First-principles data

ScZr2MgN (P4/mmm); HSE06; density of states within about 0.2 eV of the Fermi energy: 0.356 states/eV per atom
Ti3WC3N (R3m); r2SCAN+SOC; density of states within about 0.2 eV of the Fermi energy: 0.336 states/eV per atom
PdAu2Zn2 (R-3m, No. 166); r2SCAN+SOC; density of states within about 0.2 eV of the Fermi energy: 0.218 states/eV per atom
LaMo2Si2C (P4/mmm, No. 123), +1.6% uniaxial deformation along [110]; HSE06; density of states within about 0.2 eV of the Fermi energy: 0.329 states/eV per atom; E_strained − E_unstrained: 3.290 meV/atom; axial stress under uniaxial loading (tensile positive): 3.945 GPa
Zr3W (Immm, No. 71); HSE06; density of states within about 0.2 eV of the Fermi energy: 0.725 states/eV per atom; average electron speed at the Fermi level: 4.620 10⁵ m/s
WTi2SiC4 (P3m1, No. 156); MS1; density of states within about 0.2 eV of the Fermi energy: 0.316 states/eV per atom
Zr4GaSnC2 (P-6m2, No. 187); r2SCAN; density of states within about 0.2 eV of the Fermi energy: 0.284 states/eV per atom
RuIr2Si2 (P-3m1, No. 164); WC; density of states within about 0.2 eV of the Fermi energy: 0.549 states/eV per atom
Sr4RhPt(0 0 1) (C2/c, No. 15), 5.6 Å thick film; WC; density of states within about 0.2 eV of the Fermi energy: 0.496 states/eV per atom
MnFePt (Imm2, No. 44), at the lattice parameters of MnFeNi; EV93 (remark: doubtful: the run may have ended in a false, metastable or unconverged electronic or spin state); density of states within about 0.2 eV of the Fermi energy: 1.171 states/eV per atom; average electron speed at the Fermi level: 3.274 10⁵ m/s; spin polarization near the Fermi level: -2.90 %; highest spin moment of any atom: 0.446 μ_B
MgHg2SSe2 (P3m1), on the lattice of MgCd2SSe2; rSCAN; density of states within about 0.2 eV of the Fermi energy: 0.331 states/eV per atom
HfZrGe (P4/nmm, No. 129); PBEsol; density of states within about 0.2 eV of the Fermi energy: 0.584 states/eV per atom; modulus of rigidity (Hill average): 61.00 GPa; Young's modulus (Voigt–Reuss–Hill average): 158.1 GPa; elastic stiffness coefficient c11: 165.6 GPa; elastic stiffness coefficient c12: 122.1 GPa; elastic stiffness coefficient c13: 76.69 GPa